Calculated properties

crystal	symmetry	case	theory	remark	result
amorphous Fe59Co21P20	-	-	r2SCAN	a learned potential made the glass	isochoric specific heat capacity from harmonic phonons at 100 K 0.246 J/(g K); isochoric specific heat capacity from harmonic phonons at 150 K 0.340 J/(g K); isochoric specific heat capacity from harmonic phonons at 200 K 0.391 J/(g K); isochoric specific heat capacity from harmonic phonons at 250 K 0.420 J/(g K); isochoric specific heat capacity from harmonic phonons at 300 K 0.438 J/(g K); isochoric specific heat capacity from harmonic phonons at 400 K 0.458 J/(g K)
CrGeS3	R-3	-	r2SCAN+rVV10	-	magnetic moment 0.00 μB/atom
NaBi4S7	P-3m1	-	r2SCAN+rVV10	the magnetic order is undecided	maximum atomic magnetic moment μ_max 0.16 Bohr magnetons; magnetization 0.03 T; modulus of the electron spin polarization P(EF) 13 %; energy of the lowest non-ferromagnetic order relative to the ferromagnetic state 0.0 meV per magnetic atom
Co2Fe3	C2/m	-2.4% biaxial strain parallel to (001)	PBEsol	-	lowest optical phonon frequency at Γ (imaginary shown as negative) 155.8 1/cm
In2SnSe3	P21/m	-	r2SCAN + spin-orbit coupling	-	hole-band spin splitting 0.00 meV; coefficient α of the SOC-induced valence-band spin splitting 0.00 eV Å; spin-orbit-induced spin splitting in the conduction band 0.00 meV; conduction-band spin-splitting constant α 0.00 eV Å
zircon-type ZrSiO4	-	H_i-Al_Si	HSE06	-	binding energy of the complex (energy cost of separating the pair) for Al_Si (q = 0) + H_i (q = +1) -> (Al_Si–H_i) (q = +1) 0.41 eV; binding energy of the complex (energy cost of separating the pair) for Al_Si (q = -1) + H_i (q = +1) -> (Al_Si–H_i) (q = 0) 0.76 eV; binding energy of the complex (energy cost of separating the pair) for Al_Si (q = -1) + H_i (q = -1) -> (Al_Si–H_i) (q = -2) -0.19 eV
Mn3Pd3Pt2	Cmmm	-	r2SCAN	-	mean Bader basin volume V_Bader of Mn 10.7 Å³; mean Bader basin volume V_Bader of Pd 16.0 Å³; mean Bader basin volume V_Bader of Pt 19.2 Å³
RhBi3	Im-3	-	r2SCAN+rVV10	-	real part of the dielectric constant at a wavelength of 633 nm -2.4; imaginary dielectric function ε2(633 nm) 33